Calculated properties

cubic Li2SrAl in #225 by r²SCAN -> conventional cell volume 380.6 Å³, number of formula units Z 4
monoclinic AcNi2Sn2 in #12 by r²SCAN -> conventional cell volume (10 atoms) 217.4 Å³
orthorhombic Mn3Fe4Pd in #69 by r²SCAN -> conventional cell volume (32 atoms) 429.1 Å³, volume per atom 13.41 Å³
trigonal BiTeI in #156 by RPBE (remark: it relaxed far from the starting structure) -> conventional cell volume (3 atoms) 157.6 Å³, volume per atom 52.53 Å³
orthorhombic Sn3ZnO4 in #65 by GGA-PBEsol -> conventional cell volume 224.1 Å³, number of atoms in the cell 16
orthorhombic Ni5Ga2N in #65 by r²SCAN -> conventional cell volume 344.6 Å³, number of formula units Z 4
monoclinic ZnBe2Te3 in #9 by r²SCAN -> conventional cell volume 587.8 Å³, number of formula units Z 4
monoclinic AsSb3Se3Te3 in #6 by rVV10 -> conventional cell volume (Z = 1) 304.2 Å³, volume per atom 30.42 Å³
orthorhombic Cd2Zn2Te3Se in #42 by MACE-MPA-0+D3(BJ) (machine-learned potential) -> conventional cell volume 962.1 Å³, number of formula units Z 4
rhombohedral YSc2Ga2N5 in #160 by r²SCAN -> conventional cell volume (hexagonal axes, Z = 3) 338.2 Å³, volume per atom 11.27 Å³
trigonal ZrSiC2 in #156 by SevenNet-0 (machine-learned potential) -> conventional cell volume 106.7 Å³, number of atoms in the cell 8
tetragonal MgAu2S2 in #92 by r²SCAN+rVV10 -> conventional cell volume (20 atoms) 454.2 Å³, volume per atom 22.71 Å³
monoclinic ZnInAl3 in #8 by LDA -> conventional cell volume (10 atoms) 184.2 Å³
Co2AlSi2 in C2/m by GGA-PBEsol -> conventional cell volume (10 atoms) 120.5 Å³
RbYS2 in R-3m by LDA -> conventional cell volume (hexagonal axes) 305.6 Å³, number of formula units Z 3
CaMn2P2 in P-3m1 by HSE06+D3 -> conventional cell volume (Z = 1) 96.70 Å³